Calculated properties

Al2CaSi2 (P-3m1, #164); r2SCAN meta-GGA; resistivity times mean free path along worst axis: 210 ×10⁻¹⁶ Ω m²
Br8Li6Mn (Fm-3m, #225); r2SCAN+U; mean electron mass: 8.90 m_e
AsHgP (R3m, #160); r2SCAN+rVV10 and r2SCAN; strongest infrared line: 339 cm-1; strongest infrared line's intensity: 11.8 km/mol; total infrared intensity: 14.7 km/mol; highest polar longitudinal frequency: 428 cm-1
FeSi4As4 (P1), Se on As's site, site 1a at 0.16 0.02 0.31; DD-RSH-CAM; transition level above valence band (+1/0): 1.30 eV; transition level below conduction band (+1/0): 0.03 eV
Cs2LuScS4 (P-3m1); r2SCAN+rVV10 shifted to the HSE06 gap; refractive index at 589 nm (across c): 2.36; refractive index at 589 nm (along c): 2.28
Bi4Pt2Sr3 (C2/m, #12); r2SCAN+rVV10; reflectance (450 nm): 42 %; reflectance (550 nm): 46 %; reflectance (633 nm): 48 %; reflectance (650 nm): 49 %
NdNi4Cu (Cmmm); r2SCAN meta-GGA (remark: 4f moments left out; the magnetic order is undecided); net moment: 0.1 μB/atom
BaCaMgPSb (Cmc2_1, #36), C substituting for P (C_{P}); HSE06 hybrid DFT; transition level above valence band (0/-1): 0.60 eV; transition level below conduction band (0/-1): 0.70 eV